Calculated properties

r²SCAN gives Fe$_{2}$Nd$_{2}$O$_{3}$Se$_{2}$ (#139) a Néel temperature excluding 4f moments of 98 K, a magnetic ordering temperature in the mean-field approximation with 4f moments omitted of 259 K, a Weiss constant θ without 4f-electron moments of -75 K, a magnon bandwidth of 47 meV and a highest magnon speed of 12 km/s.
r²SCAN gives FeHoC$_{2}$ (#38) (remark: With all its spins parallel, the crystal lies 12 meV per spin above this order in r2SCAN, which is far less than in the model. So its spins don't follow the model, and none of these values can be relied on) a Néel temperature excluding 4f moments of 279 K, a magnetic ordering temperature in the mean-field approximation with 4f moments omitted of 345 K, a magnon bandwidth of 145 meV and a highest magnon speed of 45 km/s.